Compound & Space group & Functional & Result \\
\hline
rhombohedral Hg4CdSeTe4 & R3m, rhombohedral & N12 & unit cell volume (hexagonal axes) 1023 Å³; number of formula units Z 3; volume per atom 34.09 Å³ \\
cubic LiZr2S4 & Fd-3m, cubic & r²SCAN & unit cell volume (56 atoms) 1192 Å³; volume per atom 21.28 Å³ \\
orthorhombic TaSbO4 & Pnna, orthorhombic & r2SCAN+rVV10 & unit cell volume (24 atoms) 323.5 Å³ \\
ScRuSb & F-43m & GGA-PBEsol & unit cell volume 243.4 Å³; number of atoms in the cell 12; volume per atom 20.28 Å³ \\
rhombohedral Mg2YSbO6 & R-3, rhombohedral & r²SCAN & unit cell volume (hexagonal axes, Z = 3) 374.9 Å³ \\
NaScS2 & R-3m & HSE & unit cell volume (hexagonal axes) 241.2 Å³; number of atoms in the cell 12 \\
orthorhombic SrCaGa & Pnma, orthorhombic & r²SCAN & unit cell volume 404.5 Å³; number of atoms in the cell 12 \\
orthorhombic Sn4S3Se & Cmmm, orthorhombic & GGA-PBE & unit cell volume (16 atoms) 416.0 Å³ \\
cubic BaScO3 & Pm-3m, cubic & GGA-PBEsol & unit cell volume 71.20 Å³; number of formula units Z 1 \\
CuPt-ordered Ga2PAs & R3m, rhombohedral & GGA-PBEsol & unit cell volume (hexagonal axes) 256.1 Å³; number of atoms in the cell 12; volume per atom 21.34 Å³ \\
Nb8In & I4/mmm & r²SCAN & unit cell volume 332.1 Å³; number of formula units Z 2 \\
BAl3P2As2 & Pmm2 & GFN1-xTB (tight binding) & unit cell volume (Z = 1) 152.8 Å³ \\
CrB-type CaSi & Cmcm & r²SCAN & unit cell volume 189.6 Å³; number of formula units Z 4; volume per atom 23.70 Å³ \\
1T-SnSSe & - & r2SCAN+D3(BJ) & unit cell volume 73.80 Å³; number of atoms in the cell 3; volume per atom 24.60 Å³ \\
monoclinic Li6H5F & C2/m, monoclinic & LDA & unit cell volume (24 atoms) 185.5 Å³ \\
InYTe2 & P4/mmm & r²SCAN & unit cell volume 121.6 Å³; number of formula units Z 1 \\
alpha-magnesium chloride & - & PBE+D3(BJ) & unit cell volume (hexagonal axes, Z = 3) 199.1 Å³; volume per atom 22.12 Å³ \\
hexagonal WPtCu & P-6m2, hexagonal & BLYP & unit cell volume (3 atoms) 45.16 Å³ \\
triclinic LiSe3S5 & P1, triclinic & rVV10 & unit cell volume 208.2 Å³; number of atoms in the cell 9 \\
orthorhombic Mn2Ni2GeSi & Pmn2_1, orthorhombic & r²SCAN & unit cell volume 151.1 Å³; number of atoms in the cell 12 \\
trigonal Ta2N3 & P-3m1, trigonal & r2SCAN+rVV10 & unit cell volume (Z = 1) 59.00 Å³ \\
trigonal ZrTi4O10 & P-3m1, trigonal & r2SCAN+D3(BJ) & unit cell volume 181.1 Å³; number of formula units Z 1 \\
LuNbO4 & P2/c & MACE-MPA-0 (machine-learned potential) & unit cell volume (12 atoms) 144.8 Å³ \\
orthorhombic SrCaPdGa & Amm2, orthorhombic & GGA-PBEsol & unit cell volume 213.3 Å³; number of formula units Z 2; volume per atom 26.66 Å³ \\